DFT results

PBEsol gives In2AuPd (P4/mmm) a Debye temperature from elastic wave velocities of 147.3 K.
r2SCAN predicts that the 189Os Mössbauer effect in cubic perovskite OsBaO3 has a δ(Os) relative to the ¹⁸⁹Ir source of 1.43 mm/s.